First-principles data

With r²SCAN+rVV10, we obtain for rhombohedral La$_{2}$Pd$_{2}$Se (R-3m) an imaginary dielectric function ε$_{2}$ (interband only) at 0.5 eV of 14, an imaginary dielectric function ε$_{2}$ (interband only) at 0.75 eV of 20, an imaginary dielectric function ε$_{2}$ (interband only) at 1 eV of 21, an imaginary dielectric function ε$_{2}$ (interband only) at 1.25 eV of 17, an imaginary dielectric function ε$_{2}$ (interband only) at 1.5 eV of 22 and an imaginary dielectric function ε$_{2}$ (interband only) at 2 eV of 11.